1. a-Si64B36 (density 1.977 g/cm³): r2SCAN+rVV10 (remark: a learned potential made the glass) modulus of elasticity 102.418 GPa, average coordination number Z 4.420, average bond length d_avg 2.143 angstrom, ΔE_form 0.405 eV atom⁻¹, pressure (p) -5.110 GPa
2. a-Si85B15 (density 2.456 g/cm³): r2SCAN+rVV10 (remark: a learned potential made the glass) modulus of elasticity 125.732 GPa, average coordination number Z 4.140, average bond length d_avg 2.247 angstrom, ΔE_form 0.308 eV atom⁻¹, pressure (p) 1.774 GPa